Calculated properties

Compound; Functional; Remark; Schottky barrier to the conduction band [eV]; Schottky barrier to the valence band [eV]
trigonal Co₂AlSi₂(0001)/hexagonal Si₃N₄(0001) Schottky contact; r2SCAN+rVV10 with HSE06 band edges; this method failed a lab check: a barrier's change between two metals on one substrate; 3.90; 1.89